compound	space group	method	result
tetragonal ZnCN2	P42/mmc, #131	HSE06	net spin moment 0.00 μB/atom
monoclinic ordered Mg3Sb0.5As1.5	Cm, #8	GLLB-SC	hole effective mass (harmonic mean over directions) 0.245 mₑ
orthorhombic CaLa4Ni2N3	Amm2, #38	r²SCAN	E_form -0.96 eV per atom
hexagonal ScPdAs(10-13)	P63mc, #186	r²SCAN+rVV10	surface energy 1.45 J/m2